DFT results

When Na in the Cu matrix (T = 600 K) is calculated with DFT-r2SCAN, the grain-boundary segregation free energy ΔG_seg is -0.753 eV, the most negative segregation energy is -0.889 eV and the volume change per solute atom is 7.10 Å3.